KMgSb (space group P4/nmm), T = 600 K by r²SCAN+rVV10 -> lattice thermal conductivity within one 100 nm grain (a) 2.0 W/(m K), lattice thermal conductivity within one 100 nm grain (b) 2.0 W/(m K), lattice thermal conductivity within one 100 nm grain (c) 0.72 W/(m K)
Y3BiO7 (space group P-1), T = 600 K by r2SCAN meta-GGA -> lattice thermal conductivity within one 100 nm grain (a) 1.6 W/(m K), lattice thermal conductivity within one 100 nm grain (b) 1.7 W/(m K), lattice thermal conductivity within one 100 nm grain (c) 1.8 W/(m K)
V2Se9 (space group C2/c), T = 300 K by r²SCAN+rVV10 -> lattice thermal conductivity within one 100 nm grain (a) 1.7 W/(m K), lattice thermal conductivity within one 100 nm grain (b) 0.31 W/(m K), lattice thermal conductivity within one 100 nm grain (c) 1.3 W/(m K)
Sr2ScTaO6 (space group P21/c), T = 600 K by r2SCAN meta-GGA -> lattice thermal conductivity within one 100 nm grain (a) 1.8 W/(m K), lattice thermal conductivity within one 100 nm grain (b) 1.9 W/(m K), lattice thermal conductivity within one 100 nm grain (c) 1.8 W/(m K)